{"compound": "Fm-3m Co2FeGa(110) on Fd-3m Mg2GeO4(110)", "method": "r²SCAN+rVV10", "shortest distance across [Å]": 1.83, "interface dipole [eV]": -0.673}
{"compound": "Pm-3m ZrIr3(110) on P21/c Ba3As14(010)", "method": "r²SCAN+rVV10", "shortest distance across [Å]": 2.32, "interface dipole [eV]": -0.0882}
{"compound": "tetragonal InGaAs2(100) [zincblende (110)] with a tetragonal WSi2(001) overlayer", "method": "r²SCAN+rVV10", "shortest distance across [Å]": 2.36, "interface dipole [eV]": 0.03}
{"compound": "c-BN(110) with a monoclinic NbSb2(20-1) overlayer", "method": "r²SCAN+rVV10", "shortest distance across [Å]": 2.55, "interface dipole [eV]": -0.29}
{"compound": "Im-3m K(100) on P4/nmm BaZrN2(001)", "method": "r²SCAN+rVV10", "shortest distance across [Å]": 2.90, "interface dipole [eV]": 1.01}
{"compound": "spinel Mg2GeO4(110) with a cubic LiZn(110) overlayer", "method": "r²SCAN+rVV10", "shortest distance across [Å]": 1.90, "interface dipole [eV]": -0.29}
{"compound": "rhombohedral RbLuO2(0001) with a tetragonal YSi2(001) overlayer", "method": "r²SCAN+rVV10", "shortest distance across [Å]": 3.55, "interface dipole [eV]": 3.15}
{"compound": "I4/mcm Mo2B(001) on Fd-3m Si(110), fit 2", "method": "r²SCAN+rVV10", "shortest distance across [Å]": 2.38, "interface dipole [eV]": -0.218}
{"compound": "P-43m Cu3VS4(100) on Fd-3m Si(100)", "method": "r²SCAN+rVV10", "shortest distance across [Å]": 2.24}
{"compound": "orthorhombic GeAsSe(001) with an orthorhombic Cu2SnTe3(010) overlayer", "method": "r²SCAN+rVV10", "shortest distance across [Å]": 3.38, "interface dipole [eV]": 0.0401}
{"compound": "cubic Lu2O3(110) with a hexagonal WC(10-10) overlayer", "method": "r²SCAN+rVV10", "shortest distance across [Å]": 1.41, "interface dipole [eV]": 2.26}
{"compound": "P63/mmc Ti2InN(0001) on F-43m BeTe(110)", "method": "r²SCAN+rVV10", "shortest distance across [Å]": 2.43, "interface dipole [eV]": 0.899}
{"compound": "I4/mcm Hf2Si(101) on P63/mmc WSe2(0001)", "method": "r²SCAN+rVV10", "shortest distance across [Å]": 2.66, "interface dipole [eV]": -0.683}
{"compound": "rhombohedral BiAlO3(11-20) with a cubic Rb3AuO(110) overlayer", "method": "r²SCAN+rVV10", "shortest distance across [Å]": 2.08}
{"compound": "R-3m Bi3Se4(0001) on R3m MoS2(0001)", "method": "r²SCAN+rVV10", "shortest distance across [Å]": 3.41, "interface dipole [eV]": -0.20}
{"compound": "orthorhombic Ta3N5(110) with a bcc K(100) overlayer", "method": "r²SCAN+rVV10", "shortest distance across [Å]": 2.82, "interface dipole [eV]": -2.03}
{"compound": "rocksaline MgMoN2(0001) with a fcc Al(111) overlayer", "method": "r²SCAN+rVV10", "shortest distance across [Å]": 2.96, "interface dipole [eV]": 0.80}
{"compound": "tetragonal AgAlS2(110) with a rhombohedral Bi(0001) overlayer", "method": "r²SCAN+rVV10", "shortest distance across [Å]": 2.91, "interface dipole [eV]": -0.91}
{"compound": "R-3m Bi(01-15) on C2/c MgGeO3(110)", "method": "r²SCAN+rVV10", "shortest distance across [Å]": 2.91, "interface dipole [eV]": -0.426}
{"compound": "orthorhombic SrBi2Ta2O9(100) with a tetragonal Cr5B3(001) overlayer", "method": "r²SCAN+rVV10", "shortest distance across [Å]": 1.92, "interface dipole [eV]": 0.91}
{"compound": "Fd-3m LaPt2(100) on I-42d CuAlTe2(001)", "method": "r²SCAN+rVV10", "shortest distance across [Å]": 2.45}
{"compound": "hexagonal BeO(10-10) with an orthorhombic Ni3B(010) overlayer", "method": "r²SCAN+rVV10", "shortest distance across [Å]": 1.93, "interface dipole [eV]": 0.60}
{"compound": "rock-salt MgO(100) with a rhombohedral Ti8C5(01-12) overlayer, lattice match 2", "method": "r²SCAN+rVV10", "shortest distance across [Å]": 2.18}
{"compound": "Pm-3n Nb3Ge(100) on Cmce Bi2TeO6(010)", "method": "r²SCAN+rVV10", "shortest distance across [Å]": 1.93, "interface dipole [eV]": -1.71}
{"compound": "I4/mcm Ta2Si(101) on P21/c NdS2(100)", "method": "r²SCAN+rVV10", "shortest distance across [Å]": 2.42, "interface dipole [eV]": -0.58}
{"compound": "1:2 ordered perovskite Ba3MgNb2O9(11-20) with a β-W(110) overlayer", "method": "r²SCAN+rVV10", "shortest distance across [Å]": 1.94, "interface dipole [eV]": 1.55}
{"compound": "Pm-3m LaZn(100) on I-4 ZnGa2Te4(100)", "method": "r²SCAN+rVV10", "shortest distance across [Å]": 2.75, "interface dipole [eV]": -1.92}
{"compound": "cuprite Cu2O(110) with a cubic CaSe(100) overlayer", "method": "r²SCAN+rVV10", "shortest distance across [Å]": 2.26}
{"compound": "half-Heusler TaRuSb(110) with an orthorhombic NiGe(101) overlayer", "method": "r²SCAN+rVV10", "shortest distance across [Å]": 2.45, "interface dipole [eV]": 0.61}
{"compound": "α-Mg3Sb2(0001) with a monoclinic Pd7Se2(001) overlayer", "method": "r²SCAN+rVV10", "shortest distance across [Å]": 2.58, "interface dipole [eV]": 1.26}
{"compound": "orthorhombic LaGaO3(110) with a cubic Pd3Sn(111) overlayer", "method": "r²SCAN+rVV10", "shortest distance across [Å]": 2.08, "interface dipole [eV]": 0.59}
{"compound": "rhombohedral As(0001) with a hexagonal AuSn(0001) overlayer", "method": "r²SCAN+rVV10", "shortest distance across [Å]": 2.47, "contact potential [eV]": 0.36}